Calculated properties

1. orthorhombic Ag5Cr [Cmmm, orthorhombic]: DFT (PBEsol) conventional cell volume 197.7 Å³, number of formula units Z 2
2. orthorhombic Tl3Mg4Gd [Amm2, orthorhombic]: r2SCAN meta-GGA conventional cell volume (16 atoms) 397.0 Å³, volume per atom 24.81 Å³
3. rhombohedral Cd3SnSeTe3 [R3m, rhombohedral]: DFT (PBEsol) conventional cell volume (hexagonal axes) 791.7 Å³, number of atoms in the cell 24
4. Rb2PbNp2Se6 [C2/m]: r²SCAN+rVV10 conventional cell volume (Z = 2) 746.7 Å³
5. orthorhombic Ga4Ni5Ba2 [Fmmm, orthorhombic]: r2SCAN meta-GGA conventional cell volume 805.2 Å³, number of formula units Z 4
6. Bi2O2S [P-3m1]: PET-OMat-S (machine-learned potential) conventional cell volume (Z = 1) 94.17 Å³, volume per atom 18.83 Å³
7. hexagonal Ni12Yb2P7 [P-6, hexagonal]: PBE0 conventional cell volume 252.8 Å³, number of formula units Z 1
8. MgZn2O3 [P-3m1]: DFT (PBEsol) conventional cell volume (Z = 1) 57.52 Å³
9. tetragonal Pt5Fe [P4/mmm, tetragonal]: EAM (force field) conventional cell volume (Z = 1) 85.56 Å³
10. monoclinic MnEuSi2O6 [C2/c, monoclinic]: PBE+U conventional cell volume (Z = 4) 502.4 Å³
11. tetragonal Ni2Co3Fe2 [I4mm, tetragonal]: PET-OMat-S (machine-learned potential) conventional cell volume 155.1 Å³, number of atoms in the cell 14
12. HfTi2Al4 [I4/mmm]: r2SCAN meta-GGA conventional cell volume 237.1 Å³, number of atoms in the cell 14, volume per atom 16.94 Å³
13. tetragonal InCuNi2 [P4/mmm, tetragonal]: DFT-LDA conventional cell volume 49.17 Å³, number of formula units Z 1
14. cubic MgCo2Si [Fm-3m, cubic]: HSE06 hybrid DFT conventional cell volume (16 atoms) 177.0 Å³, volume per atom 11.06 Å³
15. cubic Rh4Ti3HfAs4 [P-43m, cubic]: DFT (PBEsol) conventional cell volume 202.6 Å³, number of atoms in the cell 12
16. hexagonal cesium magnesium iodide (CsMgI3) [P63/mmc, hexagonal]: HSE06 hybrid DFT conventional cell volume (Z = 2) 427.3 Å³